Computed values

According to r2SCAN meta-GGA, Li6O2(O2) [P3112, trigonal] has a formation energy from the elements of -1.7 eV per atom.
At the r²SCAN+rVV10 level, P4/nmm WO3(001) on P21 HfZrO4(001) [ferroelectric hafnia (100)] shows an interfacial work of separation of 0.685 J/m^2, a shortest nearest-neighbor distance across the interface of 2.38 Å and an interface dipole of -1.23 eV.
According to r2SCAN meta-GGA, chalcopyrite MgSiN2 has a splitting of the top two valence bands of 0.19 eV.
According to r²SCAN+rVV10, 1T-HfTe2 [P-3m1] has a density of 7.78 g/cc, an energy relative to competing phases of -125 meV/atom, an atomisation energy per atom of 4.88 eV per atom and a D(EF) of 0.12 per eV per atom.
According to rVV10, CoI3 [R-3, rhombohedral] (remark: without LO-TO splitting) has a top zone-centre optical mode of 225 cm^-1.
According to r²SCAN+U, GdNiB5O10 [P21/c, monoclinic] has a T_MFA of 3.7 K and a Curie-Weiss temperature θCW of -2.1 K.
According to r2SCAN meta-GGA, CsB3O5 [P212121, orthorhombic] (temperature: 300 K) has a phonon frequency below which 50% of the heat is carried for a grain size of 100 nm of 176 cm^-1 and a phonon frequency below which 90% of the heat is carried for a grain size of 100 nm of 595 cm^-1.
According to r2SCAN meta-GGA, Pt2NiSi6 [P-3m1] has a ρ(300 K) of 22 micro-ohm cm.
According to rVV10, a neutral Sn-site vacancy (next to 6 Ag, 2 In and 4 Sn) in Au2Ag7InSn2 [Amm2, orthorhombic] (36-atom supercell, referenced to the pure elements) (remark: doubtful: it includes the strain energy of another functional's geometry) has an E_f of -1.2 eV.
According to r2SCAN meta-GGA, LiMnIO6 [P312, trigonal] has a distance to the convex hull of 18 meV/atom, an atomisation energy per atom of 3.78 eV per atom, a density of 4.72 g/cc and a formation energy per atom including spin-orbit coupling of -1.201 eV per atom.
At the r2SCAN meta-GGA level, Sr3Pt2P4 [C2/m, monoclinic] (remark: metallic, and in good metals electrons carry most of the heat) shows a Pugh ratio (K/G) of 1.72, a longitudinal sound velocity vL of 4.72 km/s, a transverse speed of sound of 2.70 km/s, an average sound velocity of 3.00 km/s, a Debye characteristic temperature of 321 K and a κph,min of 0.73 W/m·K.
At the r2SCAN meta-GGA level, V2Pd [P4/nmm] (at 4 GPa) shows a lowest optical phonon frequency at Γ (imaginary shown as negative) of 88.99 cm^-1.
At the r²SCAN+rVV10 with HSE06 band edges level, a Rb antisite on the Dy site in RbDyS2 [R-3m, rhombohedral] (remark: further charges may be stable) shows a free-to-bound emission linewidth at 300 K (electron capture in charge state -1) of 0.40 eV.
According to r2SCAN meta-GGA, LuCuO2 [P63/mmc] (-1.5% biaxial strain in the (10-10) plane) has a calculated band gap Eg of 2.9 eV.
At the r²SCAN, with independent particles level, Cu2InSn2 [P4/nmm, tetragonal] shows an imaginary refractive index k of the film at 193 nm of 1.92 and a Re(ñ) of the film at 193 nm of 0.63.
According to AM05, Pd2Au [I4/mmm] has a mean atomic volume of 15 Å³/atom.
According to r²SCAN+rVV10, C6H16Cu2F4N2O6P2 [P21/c, monoclinic] has an electron effective mass of 22.00 mₑ.
At the r²SCAN+rVV10 shifted to the HSE06 gap level, ThS3 [Cmcm, orthorhombic] shows a calculated absorption onset relative to the band gap of 0.63 eV, an absorption threshold for vertical transitions at α = 10 μm⁻¹ of 3.79 eV, a coefficient of direct absorption for 589 nm light of 0.00 per μm and a maximum theoretical PV efficiency for a 0.5-micrometer-thick absorber (direct absorption only) of 3.1 %.
According to HSE06 hybrid DFT, Hg2PdNpO6 [C2/m, monoclinic] has a calculated minimum direct band gap of 2.47 eV.
At the r2SCAN meta-GGA level, HfMn2 [P63/mmc, hexagonal] shows a real part ε1 of the complex permittivity for 633 nm light of -0.41 and an imaginary part of the dielectric constant at a wavelength of 633 nm of 26.
According to DFT (PBEsol), PdCu4Sn [F-43m] has a mean atomic volume of 14 Å³/atom.
At the HSE06 hybrid DFT level, a Ni interstitial in SiN glass (atomic ratio Si:N = 42.9:57.1) (remark: this method missed its lab check in oxides; a learned potential made the glass; only 2 of 6 sites gave a value) shows a standard deviation over sites of the vertical charge transition level above the VBM, charge +1 to 0 of 0.26 eV.
According to r2SCAN meta-GGA, LaCeBeN3 [P21/m] has a nearest-neighbour Be–N distance of 1.68 Å, a nearest-neighbour Ce–N distance of 2.33 Å and a nearest-neighbour La–N distance of 2.53 Å.
At the HSE06 hybrid DFT level, CaMgSbI [R-3m, rhombohedral] shows a calculated energy band gap of an isolated layer of 2.11 eV.
According to r²SCAN+rVV10 shifted to the HSE06 gap, C13H12O2 [P-1, triclinic] has a calculated absorption onset relative to the band gap of 0.09 eV, an absorption threshold for vertical transitions at α = 10 μm⁻¹ of 2.94 eV, a coefficient of direct absorption for 589 nm light of 0.00 per μm and a maximum theoretical PV efficiency for a 0.5-micrometer-thick absorber (direct absorption only) of 8.7 %.
According to r2SCAN meta-GGA, Y2ScHfP4 [P2/m, monoclinic] has an incompressibility of 108 GPa.
At the MACE-MPA-0+D3(BJ) (machine-learned potential) level, Ca2HgO2Cl2 [C2/m, monoclinic] shows a polycrystalline shear modulus in the Voigt-Reuss-Hill approximation of 15.70 GPa, an aggregate Young's modulus Y (VRH) of 42.52 GPa, a Hill-averaged Poisson ratio of 0.354, a polycrystalline longitudinal sound velocity of 3.982 km/s, a transverse acoustic velocity vT in polycrystalline form of 1.891 km/s and a Debye characteristic temperature from elastic data of 230.6 K.
According to DFT-LDA, ordered In0.5Al0.5Ge [P4/mmm, tetragonal] has a DOS near EF (about ±0.2 eV) of 0.408 states/eV per atom and a Fermi-surface average of vF of 10.30 10⁵ m/s.
According to PET-MAD-S 1.6 (machine-learned potential), ScIn5N6 [P3m1, trigonal] has a mean atomic volume of 15 Å³/atom.
According to r²SCAN and r²SCAN+rVV10, AgIn4GaSe8 [P-42m, tetragonal] has a refractive index for light polarized perpendicular to the c axis of 2.681 and an index of refraction for c-polarized light of 2.676.
According to r²SCAN+rVV10 shifted to the HSE06 gap, AsP5 [Cm, monoclinic] has a long-wavelength refractive index of 3.43, a high-frequency dielectric constant of 11.8, a RI at 589 nm of 3.80, a zero-frequency electronic birefringence Δn(0) of 0.519, a Δn(589 nm) of 0.536 and an absorption threshold for vertical transitions at α = 1 μm⁻¹ of 0.81 eV.
At the r²SCAN+rVV10 with HSE06 band edges level, Fm-3m Co2MnSi(110) on Pn-3m SiC2N4(110) (remark: this method failed a lab check: a barrier's change between two metals on one substrate) shows an n-type SBH of 2.57 eV and a p-type SBH of 2.99 eV.